DFT results

HSE gives sodium nickel fluoride (Cmcm) a theoretical smallest valence-to-conduction band separation at the same k-point of 6.35 eV.
r²SCAN+rVV10 gives the Ti$_2$AlC(0001)/ruthenium diarsenide (010) interface (remark: this method failed a lab check: work of separation) a separation work of 4.43 J m-2.
r²SCAN predicts that RhScP (Pnma) has a spectral reflectance R(λ) at 450 nm of 47 %, a spectral reflectance R(λ) at 550 nm of 43 %, a spectral reflectance R(λ) at 633 nm of 48 % and a spectral reflectance R(λ) at 650 nm of 49 %.
r²SCAN gives NbTa$_2$ZrB$_4$ (Pmm2) (remark: metallic, and in good metals electrons carry most of the heat) a Wiedemann–Franz estimate of κ$_e$ at room temperature of 45 W/m-K, a B/G of 1.29, a v$_l$ of 7.09 km s⁻¹, a transverse sound velocity of 4.37 km s⁻¹, a mean sound speed of 4.82 km s⁻¹, a Θ$_D$ of 631 K and a minimum phonon thermal conductivity of 1.7 W/m-K.
r²SCAN+rVV10 gives amorphous Si39La31Zr30 oxide (remark: a learned potential made the glass) a Cahill–Pohl κ$_{min}$ at room temperature of 0.89 W/m-K, a Cahill-Pohl minimum thermal conductivity at high temperature of 0.99 W/m-K, a longitudinal elastic wave speed of 5.03 km s⁻¹ and a transverse sound velocity of 2.64 km s⁻¹.
r²SCAN+rVV10 predicts that the SbTeBr(201) surface (Pnma) has a specific surface energy of 0.21 J m-2.
r²SCAN with HSE06 band edges gives the point defect v$_\text{B}$ in boron subarsenide (R$\bar{3}$m) (site 18h at 0.1 0.9 0.38) (remark: further charges may be stable) a (1-/2-) defect level above the top of the valence band of 2.89 eV and a (1-/2-) defect level below the bottom of the conduction band of 0.51 eV.
r²SCAN predicts that Mo$_6$W (I4/mmm) has an average interband ε₂ between 800 and 2500 nm of 19.
r²SCAN+rVV10 predicts that SbBO$_3$ (P2$_1$/c) has a mean phonon frequency ⟨ω⟩ for Sb atoms of 160 cm-1, a mean phonon frequency ⟨ω⟩ for B atoms of 886 cm-1 and a mean phonon frequency ⟨ω⟩ for O atoms of 478 cm-1.
HSE06 with spin–orbit coupling predicts that holes in TlMgY (P$\bar{6}$2m) has a 600 K Seebeck coefficient when doped to 1e+18 carriers per cubic centimeter of -35 uV/K, a 600 K Seebeck coefficient when doped to 1e+19 carriers per cubic centimeter of -34 uV/K, a 600 K Seebeck coefficient when doped to 1e+20 carriers per cubic centimeter of -24 uV/K and a 600 K Seebeck coefficient when doped to 1e+21 carriers per cubic centimeter of 43 uV/K.
r²SCAN+rVV10 with HSE06 band edges predicts that lutetium orthovanadate (100) grown on CsAgO(110) has a valence band offset E$_v$(film) − E$_v$(substrate) of -3.22 eV and a conduction band offset E$_c$(film) − E$_c$(substrate) of -1.53 eV.
PET-MAD-S 1.6 (machine-learned potential) gives D0a Cu$_3$Ti a cell volume per atom of 12.6 A^3/atom.
r²SCAN+D4+SOC gives InP3Sb4 (Cm) (on the lattice of InB3Sb4) a density of states within about 0.2 eV of the Fermi energy of 0.418 states/eV per atom.
r²SCAN with spin–orbit coupling gives C$_{10}$H$_6$Cl$_6$HgN$_2$ (P$\bar{4}$b2) a valence-band spin splitting Δ$_v$ of 7 meV and a spin splitting Δ$_{CB}$ of 0.00 meV.
HSE06 with spin–orbit coupling predicts that n-type carriers in maleevite (BaSi$_2$B$_2$O$_8$) has a 600 K Seebeck coefficient when doped to 1e+18 carriers per cubic centimeter of -499 uV/K, a 600 K Seebeck coefficient when doped to 1e+19 carriers per cubic centimeter of -303 uV/K and a 600 K Seebeck coefficient when doped to 1e+20 carriers per cubic centimeter of -128 uV/K.
r²SCAN gives Rb2LaInTe4 (P2/m) a cell volume per atom of 39.1 A^3/atom.
r²SCAN predicts that Sn$_3$Sr$_4$O$_{10}$ (I4/mmm) has a peak center of the strongest Raman line of 613 cm-1, an integrated intensity of the strongest Raman line as a percentage of the total of 62, a Raman scattering efficiency S of the strongest mode of 53 ×10⁻⁹ per cm per sr, a Raman scattering efficiency dS/dΩ summed over all modes of 86 ×10⁻⁹ per cm per sr and an average electronic dielectric constant of 3.76.
r²SCAN+rVV10 with HSE06 band edges predicts that the point defect N$_\text{Te}$ in AlCdSbTe (R3m) (in the growth that favours it most) has a defect formation energy with E$_F$ halfway between the VBM and CBM of 3.15 eV.
r²SCAN predicts that Cu$_2$MgLa (R$\bar{3}$m) has a Mg quadrupolar coupling constant C$_Q$ (absolute value) of 12.9 MHz, a highest Mg NQR frequency of 3.88 MHz, a main component V$_{zz}$ of the EFG tensor at Cu of 5.86 ×10²¹ V/m², a copper electric field gradient (EFG) asymmetry parameter of 0.00, a Cu quadrupolar coupling constant C$_Q$ (absolute value) of 31.2 MHz and a highest Cu NQR frequency of 15.6 MHz.
r²SCAN gives Ag$_2$LiPO$_4$ (I$\bar{4}$) a conduction-band effective mass of 0.49 m0.
G0W0@HSE06 with spin-orbit coupling gives InCdSrSb$_2$ (R$\bar{3}$m) (start: HSE06) a G0W0 class margin of 0.21 eV, an E$_{inv}$ (G0W0, negative for inverted bands) of 0.21 eV and a lasting inversion energy from one-shot GW of 0.21 eV.
HSE gives Cd2AlBiO6 (R3) a softest optical mode frequency at q = 0 (negative if unstable) of 85.34 cm-1.
r²SCAN+rVV10 gives MgLa$_3$N (Pm$\bar{3}$m) (remark: metallic, and in good metals electrons carry most of the heat) a B/G of 1.62, a v$_l$ of 4.44 km s⁻¹, a transverse sound velocity of 2.58 km s⁻¹, a mean sound speed of 2.87 km s⁻¹, a Θ$_D$ of 283 K and a minimum phonon thermal conductivity of 0.59 W/m-K.
r²SCAN+rVV10 gives the Bi$_2$NiAu(10$\bar{1}$0) surface (P$\bar{3}$m1) (11.3 Å film) a density of states within about 0.2 eV of the Fermi energy of 0.473 states/eV per atom.